DFT results

| Formula | Symmetry | System | Functional | Remark | Result | measured |
|---|---|---|---|---|---|---|
| Sc5Ga2Ge | I4/mcm, No. 140 | - | r²SCAN | - | E_above_hull 40 meV/atom; cohesive energy 4.38 eV per atom; electronic DOS g(E_F) 0.72 per eV per atom; γ_bare 13.60 mJ/(mol K²); density 4.44 g cm⁻³ | - |
| Ta2CrOs | P4/mmm, No. 123 | - | PBEsol+DMFT | - | Sommerfeld coefficient γ 4.260 mJ/(mol K²) | - |
| Sc3TiN4 | P2/c, No. 13 | - | PBEsol+DMFT | - | Sommerfeld coefficient γ 3.864 mJ/(mol K²) | - |
| ordered PbZr0.5Ti0.5O3 | P4mm, No. 99 | - | r²SCAN | - | ρ(300 K) 7.79 g cm⁻³; bulk modulus K_0 in the static approximation 95 GPa; incompressibility at 0 K 95 GPa; incompressibility at 300 K 98 GPa; C_p(300 K) 102.5 J/(mol K); specific heat c at T = 300 K 0.316 J g⁻¹ K⁻¹ | PbZr0.5Ti0.5O3 (alloy): bulk modulus 76 GPa (ceramic, sample possibly porous) |
| V2O3F | Imma, No. 74 | - | r²SCAN+U | - | heat capacity at constant volume (50 K) 7.8 J/(mol K); heat capacity at constant volume (100 K) 35.4 J/(mol K); heat capacity at constant volume (200 K) 85.2 J/(mol K); heat capacity at constant volume (298 K) 112.2 J/(mol K); heat capacity at constant volume (600 K) 138.6 J/(mol K); heat capacity at constant volume (1000 K) 145.2 J/(mol K) | - |
| Sc2Se3 | C2/c, No. 15 | - | r²SCAN | - | lowest Γ-point phonon frequency excluding acoustic modes (imaginary reported as negative) 66.38 cm-1; mean coefficient of linear thermal expansion at T = 300 K 12.02 ppm/K; thermodynamic Grüneisen parameter γ_th at 300 K 1.207; C_p at 300 K 119.35 J/(mol K); entropy at 298.15 K 170.05 J/(mol K) | - |
| YGa3 | Pm-3m, No. 221 | - | r²SCAN | - | lowest Γ-point phonon frequency excluding acoustic modes (imaginary reported as negative) 76.66 cm-1; mean coefficient of linear thermal expansion at T = 300 K 18.77 ppm/K; thermodynamic Grüneisen parameter γ_th at 300 K 1.955; C_p at 300 K 100.52 J/(mol K); entropy at 298.15 K 157.68 J/(mol K) | - |
| Ag2HgSiSe4 | I-42m, No. 121 | - | r²SCAN, harmonic | - | upper bound over lower bound of the lowest forbidden phonon frequency range (DFT-r2SCAN, 1 if there is none) 1.17; DFT-r2SCAN zero point energy 26.2 meV/atom; r2SCAN vibrational entropy at 298 K 351.2 J/(mol K) | - |
| CsCl-type YAl | - | - | PET-OMAD-S (machine-learned potential) | - | mean coefficient of linear thermal expansion at T = 300 K 13.65 ppm/K; thermodynamic Grüneisen parameter γ_th at 300 K 1.448; C_p at 300 K 47.48 J/(mol K); entropy at 298.15 K 65.10 J/(mol K) | - |
| melt-quenched amorphous Si29.3Al12.6O19.2N38.9 | - | - | r²SCAN+rVV10 | a learned potential made the glass | vibrational contribution to the entropy at 300 K 1.36 k_B per atom; ZPVE 105 meV/atom | - |
| SrCaCu4Ge2 | P-6m2 | - | r²SCAN | - | E_above_hull 76 meV/atom; cohesive energy 3.70 eV per atom; electronic DOS g(E_F) 0.30 per eV per atom; γ_bare 5.60 mJ/(mol K²); density 5.65 g cm⁻³ | - |
| Ag5Mg3F12 | P-62m, No. 189 | - | r²SCAN | - | E_above_hull 33 meV/atom; cohesive energy 3.87 eV per atom; electronic DOS g(E_F) 0.42 per eV per atom; γ_bare 19.8 mJ/(mol K²); density 5.46 g cm⁻³ | - |
| YCo2Al8 | Pbam, No. 55 | - | r²SCAN | - | E_above_hull 0.0 meV/atom; cohesive energy 4.28 eV per atom; electronic DOS g(E_F) 0.35 per eV per atom; γ_bare 9.1 mJ/(mol K²); density 4.06 g cm⁻³ | - |
| Sc2BiSe | R3m, No. 160 | - | r²SCAN | - | E_above_hull 104 meV/atom; cohesive energy 4.46 eV per atom; electronic DOS g(E_F) 0.59 per eV per atom; γ_bare 5.60 mJ/(mol K²); density 6.61 g cm⁻³; formation energy with SOC -1.226 eV per atom | - |
| Zr6CoAs2 | P-62m, No. 189 | - | r²SCAN | - | phonon contribution to the entropy (T = 50 K) 21.6 J/(mol K); phonon contribution to the entropy (T = 100 K) 91.8 J/(mol K); phonon contribution to the entropy (T = 200 K) 214.2 J/(mol K); phonon contribution to the entropy (T = 298 K) 297.0 J/(mol K); phonon contribution to the entropy (T = 600 K) 449.1 J/(mol K); phonon contribution to the entropy (T = 1000 K) 563.4 J/(mol K) | - |
| MoCo2 | Cmcm, No. 63 | P = 10 GPa | PBEsol+DMFT | - | Sommerfeld coefficient γ 9.711 mJ/(mol K²) | - |
| Ba2AuSe | Pmmn, No. 59 | - | r²SCAN+rVV10 | - | E_above_hull 100 meV/atom; cohesive energy 4.22 eV per atom; electronic DOS g(E_F) 0.51 per eV per atom; γ_bare 4.80 mJ/(mol K²); density 6.33 g cm⁻³; formation energy with SOC -1.466 eV per atom | - |
| Pd6NiBi | P4/mmm | - | PBEsol+DMFT | - | Sommerfeld coefficient γ 28.208 mJ/(mol K²) | - |
| La6AsO12 | R-3, No. 148 | - | r²SCAN | - | E_above_hull 119 meV/atom; cohesive energy 6.34 eV per atom; electronic DOS g(E_F) 0.48 per eV per atom; γ_bare 21.5 mJ/(mol K²); density 6.09 g cm⁻³ | - |
| Zr3Pt2RhZn3 | P-62m | - | PBEsol+DMFT | - | Sommerfeld coefficient γ 16.398 mJ/(mol K²) | - |
| Am6ZrO12 | R-3, No. 148 | - | r²SCAN | - | E_above_hull 0.0 meV/atom; cohesive energy 6.13 eV per atom; electronic DOS g(E_F) 0.55 per eV per atom; γ_bare 24.5 mJ/(mol K²); density 10.42 g cm⁻³; formation energy with SOC -3.389 eV per atom | - |
| MoNi4 | I4/m, No. 87 | - | r²SCAN | - | phonon contribution to the entropy (T = 50 K) 5.5 J/(mol K); phonon contribution to the entropy (T = 100 K) 33.5 J/(mol K); phonon contribution to the entropy (T = 200 K) 94.0 J/(mol K); phonon contribution to the entropy (T = 298 K) 138.0 J/(mol K); phonon contribution to the entropy (T = 600 K) 221.5 J/(mol K); phonon contribution to the entropy (T = 1000 K) 284.5 J/(mol K) | - |
| Ca3Mg9Zn2 | Immm, No. 71 | - | r²SCAN | - | E_above_hull 83 meV/atom; cohesive energy 1.80 eV per atom; electronic DOS g(E_F) 0.55 per eV per atom; γ_bare 18.1 mJ/(mol K²); density 2.22 g cm⁻³ | - |
| Ni4PdPt4 | I4/mmm, No. 139 | - | r²SCAN | - | E_above_hull 61 meV/atom; cohesive energy 5.11 eV per atom; electronic DOS g(E_F) 1.20 per eV per atom; γ_bare 25.47 mJ/(mol K²); density 15.45 g cm⁻³; formation energy with SOC -0.050 eV per atom | - |